DFT results

Crystal & Space group & Functional & Result \\
\hline
1T-Ta2CS2 & P-3m1 & r²SCAN+rVV10 & magnetic moment 0.00 μB/formula unit \\
Sr3La4O9 & Cc & HSE06 hybrid DFT & total spin moment 0.00 μB per formula unit \\
germanium disulfide & Cmc21 & r²SCAN+rVV10 & magnetic moment 0.00 μB per formula unit \\
magnesium copper antimonide MgCu4Sb2 & P4/mmm & r2SCAN meta-GGA & magnetic moment per formula unit 0.00 μB \\